{"compound": "orthorhombic GeS2", "space_group": "Fdd2", "system": "Al on Ge's site, site 8a at 0 0 0", "method": "HSE06", "charge-state transition level (+/0) referenced to the VBM [eV]": 0.43, "donor ionization energy (+/0) [eV]": 3.09, "acceptor ionization energy (0/−) [eV]": 0.80, "charge-state transition level (0/−) under the CBM [eV]": 2.72}
{"compound": "Cu3(PO4)2 (copper(II) phosphate)", "space_group": "P-3m1, #164", "method": "HSE06", "calculated bandgap energy [eV]": 3.4}